Compound & Space group & Method & Result \\
\hline
WMo$_{2}$S$_{2}$Se$_{4}$ & Cm, No. 8 & PET-MAD-S 1.6+D3(BJ) (machine-learned potential) & conventional cell volume (18 atoms) 354.5 Å³ \\
NaZn$_{2}$(SO$_{3}$)$_{2}$(OH)·H$_{2}$O & P$\bar{1}$, No. 2 & r²SCAN+rVV10 & unit cell volume (32 atoms) 346.9 Å³ \\